formula	symmetry	case	method	remark	γ [mJ/(mol K²)]	expt.
ZrVS3Te	P3m1	constrained to the HfZrS3Te lattice	PBEsol+DMFT	-	63.24	-
RhY2	R-3m	constrained to the La2Rh lattice	PBEsol+DMFT	-	6.837	-
V2PdAsS4	P312	-	PBEsol+DMFT	-	10.936	-
RuHfY4	P4/mmm	-	PBEsol+DMFT	doubtful: the k-mesh, or the interpolation on it, may be too coarse	15.858	-
PdPtNi6	Fm-3m	-	PBEsol+DMFT	-	126.40	-
L12 Ni3Ge	-	-	PBEsol+DMFT	-	7.824	-
RhPt2Al3	P4/mmm	-	PBEsol+DMFT	-	6.066	-
Al3Zn2NiY3	P-62m	-	PBEsol+DMFT	-	14.436	-
Fe2Hf	Fd-3m	-	PBEsol+DMFT	-	27.822	-
ZnRu6Si	P4/mmm	-	PBEsol+DMFT	-	25.976	-
ordered Mn8Si0.5Ge0.5	C2/m	-	PBEsol+DMFT	-	51.147	-
Mn4WNb5	P4/mmm	-	PBEsol+DMFT	-	22.74	-
NbN	Fm-3m	on the lattice of HfN	PBEsol+DMFT	-	2.770	unstrained NbN (phase not stated): Sommerfeld coefficient = 2.6 mJ/(mol K²) (low-temperature specific heat)
AgTiZr	I4mm	-	PBEsol+DMFT	-	4.335	-
RuSr2S4	I4/mmm	-	PBEsol+DMFT	-	13.972	-
V2Ca2N3	C2/m	-	PBEsol+DMFT	-	6.419	-